Calculated properties

Compound & Space group & System & Theory & Calculated band gap [eV] & experiment \\
\hline
monoclinic NaHgSe & C2/m & uniaxially strained by +2% along [001] & DFT (PBEsol) & 1.2 & - \\
KBeAs & P-6m2 & on the lattice of KBeP & HSE06 hybrid DFT & 1.5 & - \\
antifluorite diberyllium carbide & - & - & HSE06 hybrid DFT & 1.9 & - \\
orthorhombic dimagnesium silicate & Fddd & - & HSE06 hybrid DFT & 6.0 & Mg2SiO4 (forsterite, Pnma): optical gap 7.5 eV (single crystal, onset of absorption, possibly excitonic, band gap may be higher, optical transmission) \\
tetragonal HfNb$_2$Si$_2$ & P4/mbm & (100) surface plane, d$_{slab}$ = 10.2 Å & vdW-DF-C09 & 0.0 & - \\
rhombohedral Ag$_2$MnSeO$_6$ & R3 & - & PBE0-1/3 & 3.6 & - \\
tetragonal Rb$_2$MnI$_2$Br$_4$ & I4/mmm & - & HSE06 hybrid DFT & 0.0 & - \\
monoclinic SrCa$_3$Sn$_4$O$_{12}$ & Pm & - & HSE06 hybrid DFT & 4.0 & - \\
COSe & R3m & on the lattice of COS & HSE06+D3(BJ) & 4.9 & - \\
orthorhombic Rb$_2$SeS$_2$ & Cmc2$_1$ & - & HSE06 hybrid DFT & 2.1 & - \\
tetragonal Y$_3$Co$_2$Ga & P4/mmm & fixed Sc$_3$Co$_2$Ga cell & PBEsol+DMFT & 0.0 & - \\
ZrNb3Se8 & R-3m & -1.2% biaxial strain in the (0001) plane & HSE06 hybrid DFT & 0.0 & - \\